In experiments on BaB2O4 (β, R3c), the refractive index is 1.66 (single crystal) and the size of the birefringence is 0.113 (single crystal, at 1014 nm). According to HSE, BaB2O4 [Pbcn, #60] has an ε_∞ of 2.59, a real part of the refractive index of 1.61, an optical anisotropy Δn of 0.140, a sub-bandgap reflectance of 0.054 and a clamped-ion polarisability of 8.16 Å³ per formula unit.